First-principles data

We ran r²SCAN+U on Sr3FeTiO7 [No. 107] and found that its d ln M/d ln V is 0.25 and its bulk modulus is 145 GPa.
We ran r²SCAN+rVV10 on I-42d CuInSe2(110) on I-42d CuGaSe2(110) and found that its ideal work of separation is 1.10 J/m2, its shortest distance across the interface is 2.38 Å and its interface dipole Δ is 0.0122 eV.
We ran r2SCAN on Er5Pt4 [Pnma] and found that its heat of formation is -1.32 eV atom⁻¹.
When mobile holes (h⁺) in Bi4SnTe7 [No. 164] is calculated with r²SCAN with spin–orbit coupling (remark: The undoped crystal's own electrons and holes change the coefficient by 10 μV/K or more up to 10¹⁹ per cm³ at 300 K, up to 10²⁰ at 600 K and up to 10²⁰ at 900 K, and the second set's often at heavier doping and lower temperature too. Those values, of which some even have their sign reversed, hang on the gap, and on giving electrons and holes the same relaxation time. r2SCAN usually makes a gap too narrow. HSE06 gives these bands a gap of 0.06 eV), the Seebeck coefficient at 600 K and a carrier concentration of 1e+20 cm⁻³ is 119 μV/K and the Seebeck coefficient at 600 K and a carrier concentration of 1e+21 cm⁻³ is 37 μV/K.
We ran r²SCAN+rVV10 on a neutral N vacancy in CH3CsN2O [P212121] (site 4a at 0.22 0.69 0.92, N-rich) and found that its formation energy before relaxation is 4.72 eV and its change in net magnetisation is 1 μ_B.
We ran r²SCAN+rVV10 on C3H9Cl2CuNO2 [No. 14] and found that its electron density-of-states effective mass is 11 m0, its effective density of states at the conduction band edge at room temperature is 9.7e+20 cm⁻³, its E(next same-spin CB) − E(lowest CB) is 0.00 eV, its exchange splitting between the conduction band minima of the two spin channels is 3.16 eV, its hole effective mass is 4.6 m0 and its mh* (DOS) is 5.5 m0.
When CoNi3Al4 [No. 123] is calculated with r2SCAN, the energy width ΔE of the hyperbolic window is 0.00 eV and the absorptive part ε2 of the interband dielectric function averaged from 800 to 2500 nm is 21.
We ran r2SCAN on the (011) CaGdSc4O8 surface [No. 31] and found that its surface energy σ is 1.34 J/m2.